V23C6 (Fm-3m)
functional: r²SCAN
rms displacement along one axis at 0 K (V): 0.039 Å
rms displacement along one axis at 0 K (C): 0.054 Å

Na2 O4 P1 Tl1 (I-42m, no. 121)
functional: BEEF-vdW
energy of formation: -2.0 eV/atom

CsCl-type CsBr (Pm-3m)
functional: PBEsol
highest phonon at Γ with LO-TO splitting: 109 cm⁻¹
LO phonon at Γ: 109 cm⁻¹
experiment: zone-centre LO phonon 113 cm⁻¹ (CsCl type)

Co2 Ni3 Pt6 (I4/mmm, no. 139)
functional: PBEsol
calculated band gap: 0.0 eV

Sr6Te3SeS2 (C2/m)
functional: r²SCAN+SOC
undoped Seebeck coefficient with scattering by density of states (900 K): -147 μV/K

C2 Hf1 Nb1 (R-3m, no. 166)
functional: r²SCAN+DMFT at 600 K with a fixed double counting
magnetic ions' share of the states at the poorer edge of the gap by DMFT, taken as 0 if there is no gap or a wide band sets it: 0.00 %

Ga2 Rh1 V1 (P4/mmm, no. 123)
functional: r²SCAN
net moment: 0.0 μB/atom

Sr3Cu2O5 (Immm), (110) surface, ending in half a plane of O over Sr3Cu2O3
functional: r²SCAN
moment within spheres of topmost atoms (Cu): 0.38 μB

Al3 As2 Sb1 (I-4m2, no. 119), ε_biax = -4.5% in the (001) plane
functional: PBEsol
energy relative to the unstrained cell: 33.79 meV/atom
mean in-plane stress, positive in tension: -5.084 GPa

Mg6 O8 Ti1 (Fm-3m, no. 225), -1.5% [001] uniaxial strain
functional: DSH
calculated smallest direct gap: 7.749 eV

Fe1 O8 W2 Y1 (P-1, no. 2)
functional: r²SCAN+U
volume: 12 Å³/atom

As2 Au1 Pt1 (P-3m1, no. 164)
functional: LDA
lowest optical phonon at the zone centre (negative if imaginary): 40.11 cm⁻¹